Simulation summary

Task: estimate the r2SCAN+rVV10 result for cubic ZrRh3(100) on top of trigonal SrZn2P2(10-11) (remark: this method failed a lab check: work of separation).
Answer: work of interfacial separation 3.23 J/m²

Task: estimate the r2SCAN+rVV10 result for Fm-3m Ag(100) on I4/mcm TlSe(110), fit 3 (remark: this method failed a lab check: work of separation).
Answer: work of interfacial separation 0.804 J/m²

Task: estimate the r2SCAN+rVV10 result for hcp Os(0001) on top of α-Al(111).
Answer: work of interfacial separation 5.47 J/m², shortest distance across the interface 2.62 angstrom and contact potential difference Φ(Os) − Φ(Al) 1.26 eV

Q: What does r2SCAN+rVV10 give for orthorhombic Pd3B(110) on top of cubic NaBr(100) (remark: this method failed a lab check: work of separation)?
A: The work of interfacial separation is 0.65 J/m².